InSnCu4 (space group F-43m), on the lattice of InNbCu4
functional: r2SCAN
density of states within about 0.2 eV of the Fermi energy: 0.232 states/eV per atom

HfMoN2 (space group P-6m2), -2.25% biaxial strain in the (10-10) plane, other dimensions held
functional: LDA
density of states within about 0.2 eV of the Fermi energy: 0.354 states/eV per atom

ordered VGe0.25Sn0.75 (space group P-43m)
functional: r²SCAN+SOC
remark: not the ground state
density of states within about 0.2 eV of the Fermi energy: 1.960 states/eV per atom
maximum spin magnetic moment on a single atom: 2.520 Bohr magnetons
maximum absolute site-resolved orbital moment m_orb: 0.094 Bohr magnetons

Rb2TaBr6 (space group Fm-3m)
functional: LDA
density of states within about 0.2 eV of the Fermi energy: 0.777 states/eV per atom

Hf3Si2 (space group P4/mbm), -3% biaxial strain in the (110) plane, other dimensions held
functional: OFR2
density of states within about 0.2 eV of the Fermi energy: 0.662 states/eV per atom
E_strain: 39.02 meV per atom
average in-plane stress (tensile positive): -12.21 GPa

Sc2Pt6B (space group Fm-3m)
functional: PBEsol
density of states within about 0.2 eV of the Fermi energy: 0.720 states/eV per atom

L21-TiNi2Al
functional: r2SCAN
density of states within about 0.2 eV of the Fermi energy: 0.815 states/eV per atom
mean Fermi velocity ⟨vF⟩: 3.240 10⁵ m/s

Sc2GeTe (space group P63/mmc), +2.4% uniaxial strain along [11-20]
functional: HSE06
density of states within about 0.2 eV of the Fermi energy: 0.113 states/eV per atom
E_strain: 4.125 meV per atom
uniaxial stress (tension positive): 2.334 GPa

Fe2MnNi5 (space group Pmmm)
functional: LDA
density of states within about 0.2 eV of the Fermi energy: 1.086 states/eV per atom
spin polarization near the Fermi level: -11.49 %
maximum spin magnetic moment on a single atom: 2.542 Bohr magnetons

delta′-NbN, +3% uniaxial strain along [11-20], other dimensions held
functional: HSE06
density of states within about 0.2 eV of the Fermi energy: 0.145 states/eV per atom

Fe4PdAl5 (space group P4/mmm)
functional: MVS
density of states within about 0.2 eV of the Fermi energy: 1.019 states/eV per atom
spin polarization near the Fermi level: -68.91 %
maximum spin magnetic moment on a single atom: 2.315 Bohr magnetons

ordered Sn0.5Ge0.5As (space group I-42d)
functional: MS1
density of states within about 0.2 eV of the Fermi energy: 0.304 states/eV per atom

CaZn2 (space group Fd-3m)
functional: r2SCAN
density of states within about 0.2 eV of the Fermi energy: 0.473 states/eV per atom
polarization-averaged intraband plasma energy: 6.121 eV
ρ × λ (directional average): 10.82 10⁻¹⁶ Ω m²

MgSc2Ge2 (space group P4/mbm)
functional: LAK
density of states within about 0.2 eV of the Fermi energy: 0.273 states/eV per atom

Nb2MoPd (space group P4/mmm)
functional: PBEsol
density of states within about 0.2 eV of the Fermi energy: 0.923 states/eV per atom
mean Fermi velocity ⟨vF⟩: 3.884 10⁵ m/s
shear modulus (VRH average): 63.52 GPa
polycrystalline Young's modulus (Hill): 173.4 GPa
C11: 315.5 GPa
C12: 174.8 GPa

Nb3Co2In3 (space group P-62m)
functional: PBEsol+SOC
density of states within about 0.2 eV of the Fermi energy: 0.528 states/eV per atom
maximum spin magnetic moment on a single atom: 0.831 Bohr magnetons
maximum absolute site-resolved orbital moment m_orb: 0.045 Bohr magnetons

MgNi4P2 (space group R-3m)
functional: PBEsol
density of states within about 0.2 eV of the Fermi energy: 0.554 states/eV per atom
shear modulus (VRH average): 46.29 GPa
polycrystalline Young's modulus (Hill): 124.0 GPa
C11: 284.3 GPa
C12: 133.2 GPa
C13: 86.31 GPa

ScAgZnAl (space group F-43m), +1% biaxial strain in the (001) plane
functional: LDA
remark: doubtful: the average over energy may be far from the value at the Fermi level itself, and can even change the other way
density of states within about 0.2 eV of the Fermi energy: 0.301 states/eV per atom

ordered ReS0.5Se1.5 (space group P3m1)
functional: r2SCAN
density of states within about 0.2 eV of the Fermi energy: 0.941 states/eV per atom

Ba2Cd3Ge (space group R-3m)
functional: WC
density of states within about 0.2 eV of the Fermi energy: 0.660 states/eV per atom

In2AlBSb4 (space group Amm2)
functional: r2SCAN
density of states within about 0.2 eV of the Fermi energy: 0.044 states/eV per atom

MnPt6Zn5(010) (space group Cmmm), 6.0 Å film
functional: HSE06
remark: not the ground state; doubtful
density of states within about 0.2 eV of the Fermi energy: 0.184 states/eV per atom

MnP-type MoAs, +0.75% uniaxial strain along [010]
functional: AM05
density of states within about 0.2 eV of the Fermi energy: 0.601 states/eV per atom

ZrSeTe (space group C2/m)
functional: SOGGA
density of states within about 0.2 eV of the Fermi energy: 0.163 states/eV per atom